Simulation summary

crystal  symmetry  functional  total magnetic moment [μB per formula unit]
CoO  I-4m2  PBE+U  0.00